First-principles data

[PET-OMat-S+D3(BJ) (machine-learned potential)] PtSO in R3m, No. 160: cell volume (hexagonal axes) = 149.1 Å³, number of formula units Z = 3
[PBEsol0] BaHfPb2O6 in P4mm, No. 99: conventional cell volume = 145.2 Å³, number of formula units Z = 1
[MS-PBEl] FeOsRhGe in F-43m, No. 216: unit cell volume (16 atoms) = 214.5 Å³
[r2SCAN meta-GGA] Pt5In2S6 in P2_1/c, No. 14: cell volume (Z = 2) = 537.4 Å³
[HSEsol] NaAgCdPbO4 in I-4, No. 82: volume of the unit cell (Z = 2) = 261.1 Å³
[r2SCAN+rVV10] MoPt2Se4STe in P1, No. 1: cell volume V (9 atoms) = 205.1 Å³
[PET-OMAD-S+D3(BJ) (machine-learned potential)] gamma-InSe in R3m: cell volume (hexagonal axes) = 327.6 Å³, number of atoms in the cell = 12
[r2SCAN meta-GGA] antiperovskite Fe3RhN: cell volume V = 56.50 Å³, number of formula units Z = 1, volume per atom = 11.30 Å³
[DFT (PBEsol)] LaAuSn in F-43m, No. 216: unit cell volume = 326.9 Å³, number of formula units Z = 4
[r2SCAN meta-GGA] Zr4BiAsP2 in P-6m2: unit cell volume = 165.7 Å³, number of atoms in the cell = 8
[SevenNet-0 (machine-learned potential)] GdZnAsO in R-3m, No. 166: volume of the unit cell (hexagonal axes, Z = 6) = 436.9 Å³, volume per atom = 18.20 Å³
[r2SCAN meta-GGA] Ti3Co4Zn in R-3m: unit cell volume (hexagonal axes) = 304.4 Å³, number of formula units Z = 3, volume per atom = 12.68 Å³
[r2SCAN meta-GGA] AgSnCl3 in R-3, No. 148: conventional cell volume (hexagonal axes) = 819.7 Å³, number of formula units Z = 6
[PET-OMat-S (machine-learned potential)] MgCdS2 in P4/mmm: volume of the conventional unit cell = 78.09 Å³, number of atoms in the cell = 4
[DFT (PBEsol)] PdAuNi2Sn8 in I4/mmm, No. 139: unit cell volume (24 atoms) = 519.7 Å³
[TM] Pd2CuAl3 in P-3m1, No. 164: unit cell volume (6 atoms) = 82.06 Å³
[r2SCAN meta-GGA] Sc2Fe in I4/mmm: unit cell volume (Z = 2) = 111.6 Å³
[r2SCAN meta-GGA] FePdCu2 in I-4m2: unit cell volume (Z = 2) = 101.4 Å³
[r2SCAN meta-GGA] Ba6NiAgAu2 in R3: unit-cell volume (hexagonal axes) = 1286 Å³, number of atoms in the cell = 30
[r2SCAN meta-GGA] antiperovskite Mg3SbN: unit cell volume = 82.40 Å³, number of atoms in the cell = 5
[SevenNet-0 (machine-learned potential)] SiAs2O7 in P6_3/m, No. 176: unit-cell volume (Z = 2) = 268.3 Å³
[r2SCAN meta-GGA] Ni2TaGa in Fm-3m: volume of the conventional unit cell (16 atoms) = 207.7 Å³
[r2SCAN meta-GGA] Ag2BiO3 in Pnn2, No. 34: unit cell volume = 365.3 Å³, number of atoms in the cell = 24, volume per atom = 15.22 Å³
[r2SCAN+rVV10] Mg7TeI12 in R-3, No. 148: unit cell volume (hexagonal axes, 60 atoms) = 2008 Å³